At the derived from r2SCAN and from the RPA on the volume (on PBEsol's orbitals) level, monoclinic NaSbS$_2$ shows a shrinkage by the RPA of 3.1 %. According to derived from r2SCAN and from the RPA on the volume (on r2SCAN's orbitals), AgBI$_4$ in I$\bar{4}$ has a shrinkage by the RPA of 5.2 %.